Hf3CoC (Cmcm) by r2SCAN => energy above the hull (EAH) 71 meV/atom, cohesive energy (E_coh) 6.84 eV atom⁻¹, D(EF) 0.53 per eV per atom, bare Sommerfeld coefficient 6.25 mJ/(mol K²), calculated density 12.59 g/cm³, heat of formation with spin-orbit effects included -0.565 eV atom⁻¹
rock-salt GeS by r2SCAN => energy above the hull (EAH) 163 meV/atom, cohesive energy (E_coh) 3.56 eV atom⁻¹, D(EF) 0.003 per eV per atom, bare Sommerfeld coefficient 0.012 mJ/(mol K²), calculated density 4.43 g/cm³ [experiment: GeS (Pnma): cohesive energy = 3.71 eV per atom (heats of formation); GeS (amorphous): density = 3.31 g/cm³ (red-brown form, specific gravity)]
cubic Ba3Au4Al4 intermetallic (No. 217) by r2SCAN => energy above the hull (EAH) 58 meV/atom, cohesive energy (E_coh) 3.74 eV atom⁻¹, D(EF) 1.09 per eV per atom, bare Sommerfeld coefficient 28.3 mJ/(mol K²), calculated density 7.86 g/cm³, heat of formation with spin-orbit effects included -0.664 eV atom⁻¹
cubic VFeIrZn intermetallic (No. 216) by r2SCAN => energy above the hull (EAH) 77 meV/atom, cohesive energy (E_coh) 4.75 eV atom⁻¹, D(EF) 0.82 per eV per atom, bare Sommerfeld coefficient 7.68 mJ/(mol K²), calculated density 11.61 g/cm³, heat of formation with spin-orbit effects included -0.263 eV atom⁻¹
Ag3BS4 (Pmn21) by r2SCAN => energy above the hull (EAH) 96 meV/atom, cohesive energy (E_coh) 3.48 eV atom⁻¹, D(EF) 0.69 per eV per atom, bare Sommerfeld coefficient 13.04 mJ/(mol K²), calculated density 5.01 g/cm³
trigonal Ba6Rh2Pt intermetallic (No. 162) by r2SCAN => energy above the hull (EAH) 41 meV/atom, cohesive energy (E_coh) 3.55 eV atom⁻¹, D(EF) 0.51 per eV per atom, bare Sommerfeld coefficient 10.89 mJ/(mol K²), calculated density 5.49 g/cm³, heat of formation with spin-orbit effects included -0.329 eV atom⁻¹
tetragonal Ca2Ir4Ge3Sb (No. 115) by r2SCAN => energy above the hull (EAH) 71 meV/atom, cohesive energy (E_coh) 5.32 eV atom⁻¹, D(EF) 0.47 per eV per atom, bare Sommerfeld coefficient 11.0 mJ/(mol K²), calculated density 10.51 g/cm³, heat of formation with spin-orbit effects included -0.616 eV atom⁻¹
orthorhombic TiRuPtCu intermetallic (No. 47) by r2SCAN => energy above the hull (EAH) 94 meV/atom, cohesive energy (E_coh) 5.67 eV atom⁻¹, D(EF) 0.69 per eV per atom, bare Sommerfeld coefficient 6.52 mJ/(mol K²), calculated density 12.26 g/cm³, heat of formation with spin-orbit effects included -0.524 eV atom⁻¹
trigonal palladium fluoride (PdF3) (No. 150) by r2SCAN => energy above the hull (EAH) 69 meV/atom, cohesive energy (E_coh) 3.10 eV atom⁻¹, D(EF) 0.23 per eV per atom, bare Sommerfeld coefficient 2.20 mJ/(mol K²), calculated density 4.77 g/cm³
cubic YbPb3 intermetallic (No. 221) by r2SCAN => energy above the hull (EAH) 0.0 meV/atom, cohesive energy (E_coh) 3.03 eV atom⁻¹, D(EF) 0.27 per eV per atom, bare Sommerfeld coefficient 2.56 mJ/(mol K²), calculated density 11.45 g/cm³, heat of formation with spin-orbit effects included -0.417 eV atom⁻¹ [experiment: formation enthalpy = -0.3834 eV/atom (AuCu3 type, 298 K, DTA)]
tetragonal La2Pt3Zn4Ga intermetallic (No. 115) by r2SCAN => energy above the hull (EAH) 58 meV/atom, cohesive energy (E_coh) 4.16 eV atom⁻¹, D(EF) 0.48 per eV per atom, bare Sommerfeld coefficient 11.4 mJ/(mol K²), calculated density 10.27 g/cm³, heat of formation with spin-orbit effects included -0.779 eV atom⁻¹
orthorhombic V12WSn3 intermetallic (No. 47) by r2SCAN => energy above the hull (EAH) 32 meV/atom, cohesive energy (E_coh) 4.70 eV atom⁻¹, D(EF) 1.04 per eV per atom, bare Sommerfeld coefficient 39.2 mJ/(mol K²), calculated density 8.04 g/cm³, heat of formation with spin-orbit effects included -0.089 eV atom⁻¹